When Ca$_6$AgIn$_5$ [P2/m, No. 10] is calculated with r²SCAN, the elastic tensor component C$_{11}$ is 77.2 GPa, the elastic tensor component C$_{12}$ is 31.9 GPa, the elastic tensor component C$_{13}$ is 6.3 GPa, the elastic tensor component C$_{22}$ is 53.4 GPa, the elastic tensor component C$_{23}$ is 30.0 GPa and the elastic tensor component C$_{33}$ is 78.6 GPa.
When Sc$_4$Ga$_3$Al [Pmm2, No. 25] is calculated with r²SCAN, the elastic tensor component C$_{11}$ is 97.2 GPa, the elastic tensor component C$_{12}$ is 71.8 GPa, the elastic tensor component C$_{13}$ is 49.3 GPa, the elastic tensor component C$_{22}$ is 126 GPa, the elastic tensor component C$_{23}$ is 41.7 GPa and the elastic tensor component C$_{33}$ is 176 GPa.
We ran r²SCAN on Hf2Mn3Ni [R-3m] and found that its elastic tensor component C$_{11}$ is 241 GPa, its elastic tensor component C$_{12}$ is 50.1 GPa, its elastic tensor component C$_{13}$ is 49.2 GPa, its elastic tensor component C$_{33}$ is 242 GPa, its elastic tensor component C$_{44}$ is 89.8 GPa and its elastic tensor component C$_{14}$ is 14.5 GPa.
We ran r2SCAN+rVV10 on SrPrCuSe$_3$ [Pnma, No. 62] and found that its elastic tensor component C$_{11}$ is 101 GPa, its elastic tensor component C$_{12}$ is 22.6 GPa, its elastic tensor component C$_{13}$ is 36.8 GPa, its elastic tensor component C$_{22}$ is 112 GPa, its elastic tensor component C$_{23}$ is 33.2 GPa and its elastic tensor component C$_{33}$ is 64.5 GPa.